crystal & space group & method & result \\
\hline
Ca3EuCl4F4 & P4mm & r2SCAN meta-GGA & m$_e$* (∥ ab) 0.57 mₑ; effective mass of electrons along the crystallographic c axis 4.2 mₑ \\
NaTl3VCl6 & R-3m & r2SCAN+U+rVV10 & m$_e$* (∥ ab) 0.55 mₑ; effective mass of electrons along the crystallographic c axis 0.89 mₑ \\
Cs$_3$NdCr$_3$O$_{12}$ & C2/c, No. 15 & r2SCAN meta-GGA & effective mass of electrons along the crystallographic c axis 35 mₑ; m$_e$* along b 39 mₑ \\
RbFeCrF6 & C2 & r2SCAN+U & electron effective mass at 11° from the normal to the bc plane 16 mₑ; m$_e$* along b 20 mₑ; effective mass m$_n$* for electrons 11° away from the c axis 23 mₑ \\
K$_2$Cr$_2$TiSe$_6$ & C2/m, No. 12 & r2SCAN+rVV10 & electron effective mass m$_e$* along the a direction 1.5 mₑ; m$_e$* along b 1.7 mₑ; effective mass of electrons along the ab-plane normal 10 mₑ \\
RbTiI$_3$ & P1, No. 1 & r2SCAN+U+rVV10 & effective electron mass at 2° to the a direction 37 mₑ \\
RbNaHfCl6 & P-31c & r2SCAN+rVV10 & m$_e$* (∥ ab) 13 mₑ; effective mass of electrons along the crystallographic c axis 17 mₑ \\
BiInSe2 & R3m & r2SCAN+rVV10 & m$_e$* (∥ ab) 0.32 mₑ; effective mass of electrons along the crystallographic c axis 0.18 mₑ \\
C$_{10}$H$_8$HgI$_2$N$_2$S$_2$ & C2/c, No. 15 & r2SCAN+rVV10 & electron effective mass perpendicular to the bc plane 1.2 mₑ; effective mass of electrons along the crystallographic c axis 5.8 mₑ; m$_e$* along b 6.6 mₑ \\
C$_{12}$H$_{12}$O$_7$ & P$\bar{1}$, No. 2 & r2SCAN+rVV10 & electron effective mass at 5° from the normal to the bc plane 3.4 mₑ; electron effective mass at 2° from the b axis 9.2 mₑ \\
C$_{12}$H$_{18}$O$_5$ & Pc, No. 7 & r2SCAN+rVV10 & electron effective mass at 8° from the normal to the bc plane 3.5 mₑ; effective mass m$_n$* for electrons 8° away from the c axis 14 mₑ \\
Rb$_2$Cd$_2$Te$_2$Se & C2/m, No. 12 & r2SCAN+rVV10 & m$_e$* along b 0.20 mₑ; electron effective mass at 9° from the normal to the bc plane 0.25 mₑ; effective mass m$_n$* for electrons 9° away from the c axis 0.44 mₑ \\